Calculated properties

formula & space group & system & method & remark & result \\
\hline
Li₇TaO₆ & R3 & positive charge carriers (holes) & HSE06 with spin–orbit coupling & - & Seebeck coefficient at 600 K (doping 1e+18 per cm³) 733 μV/K; Seebeck coefficient at 600 K (doping 1e+19 per cm³) 536 μV/K; Seebeck coefficient at 600 K (doping 1e+20 per cm³) 342 μV/K; Seebeck coefficient at 600 K (doping 1e+21 per cm³) 177 μV/K \\
BaSr₇Ti₈O₂₄ & Pm-3m & - & r2SCANh & - & energy of formation -3.47 eV/atom \\
NaAgCdGeSe₄ & I-4 & ε_[100] = +1%, uniaxial & PET-MAD-S 1.6 (machine-learned potential) & - & lowest optical phonon at the zone centre (negative if imaginary) 29.07 cm⁻¹ \\
Rb₂Sc₂US₆ & C2/m & - & r2SCAN+rVV10 & - & field gradient Vzz (Rb) -6.65 ×10²¹ V/m²; field gradient's asymmetry (Rb) 0.03; quadrupole coupling size (Rb) 21.5 MHz; highest NQR line (Rb) 10.7 MHz; field gradient Vzz (Sc) 0.53 ×10²¹ V/m²; field gradient's asymmetry (Sc) 0.19 \\
(110)-oriented Ag₂CdSiSe₂S₂ surface & C2 & top layer half a layer of Cd, then S, from the bulk band edges & HSE06 & - & surface ionization energy 5.97 eV \\
CuWN₂ & P6₃/mmc & - & r2SCAN & - & density 10.08 g/cm³; energy above competing phases 141 meV/atom \\
Mg3Ag3Ga2 & P-62m & - & r2SCAN & - & shear modulus 32.2 GPa; Young's modulus 83.3 GPa; Poisson ratio 0.29; density 6.09 g/cm³; hydrostatic bulk modulus 64.9 GPa; universal anisotropy index 0.29 \\
K2TlInSe4 & I-4 & - & r2SCAN+rVV10 & - & theoretical band gap 1.24 eV \\
Rb₂SF₄Br₂ & I4/mmm & - & SCAN0 & - & theoretical band gap 2.74 eV \\
Hf4Ga2CN & P-3m1 & - & r2SCAN & - & interband ε2 (0.5 eV) 29; interband ε2 (0.75 eV) 24; interband ε2 (1 eV) 27; interband ε2 (1.25 eV) 23; interband ε2 (1.5 eV) 21; interband ε2 (2 eV) 19 \\
La₂TeH₄ & R-3m & substitutional P impurity at the Te site, dopant: P, 25% & r2SCAN & - & lattice constant a 4.087 Å; lattice constant c 23.82 Å; mean distance from the doped site to its 14 nearest neighbours 3.301 Å; change in volume per atom -2.123 % \\
C₁₄H₁₀CuN₆O₄ & Cc & - & r2SCAN+rVV10 & - & mean Bader basin volume (Cu) 9.4 Å³; mean Bader basin volume (C) 10.3 Å³; mean Bader basin volume (O) 15.7 Å³; mean Bader basin volume (N) 12.5 Å³; mean Bader basin volume (H) 5.5 Å³ \\
Hf₃CrPt₁₂ & P4/mmm & - & r2SCAN & - & states at the Fermi level 0.54 per eV per atom \\
Be₂AlGe₂N₅ & C222₁ & - & r2SCAN & - & net moment 0.00 μB/atom \\
Bi₂ZnPdO₆ & R3 & - & HSE06 with spin–orbit coupling & - & undoped Seebeck coefficient (a, 900 K) -858 μV/K; undoped Seebeck coefficient (c, 900 K) -500 μV/K \\
LiB6C & Amm2 & - & r2SCAN & - & highest phonon frequency 1508 cm-1; mean phonon frequency 702 cm-1; Debye temperature of the mean phonon frequency 1346 K; widest phonon gap 283 cm-1; zero point energy 130.5 meV/atom; isochoric specific heat at 298 K 1.07 J/(g K) \\
SrTiGeO₅ & P2₁/c & - & r2SCAN & - & strongest infrared line 266 cm-1; strongest infrared line's intensity 1108 km/mol; total infrared intensity 10313 km/mol; highest polar longitudinal frequency 873 cm-1 \\
manganese dioxide & I4/m & temp. 300 K & r2SCAN+U & - & median speed (heat carriers along the worst direction) 3.1 km/s; median lifetime (heat carriers along the worst direction) 52 ps \\
Sc₄CoAg & F-43m & - & r2SCAN & - & bulk modulus 79 GPa \\
RbLuSiS₄ & Pnma & - & r2SCAN+rVV10 & - & energy above hull 12 meV/atom; cohesive energy 4.83 eV/atom; density 4.02 g/cm³ \\
Sr₂Hf₃O₈ & C2/m & O vacancy, 4i Wyckoff site with reduced coordinates (0.4, 0, 0.54) & r2SCAN with HSE06 band edges & further charges may be stable & transition level above valence band (+2/+1) 3.31 eV; transition level below conduction band (+2/+1) 2.64 eV; transition level above valence band (+1/0) 4.29 eV; transition level below conduction band (+1/0) 1.66 eV \\
LiOH·H₂O & C2/m & - & r2SCAN+rVV10 & - & shear modulus 17 GPa; Young's modulus 45 GPa \\
RbTlSiSeS₂ & C2/m & - & r2SCAN+rVV10 & - & nearest neighbours (Si–S) 2.09 Å; nearest neighbours (Si–Se) 2.23 Å; nearest neighbours (Tl–S) 2.97 Å; nearest neighbours (Rb–S) 3.36 Å \\
BaAu2P4 & Fddd & - & r2SCAN & - & rms displacement at 298 K (P, a) 0.106 Å; rms displacement at 298 K (P, b) 0.112 Å; rms displacement at 298 K (P, c) 0.124 Å \\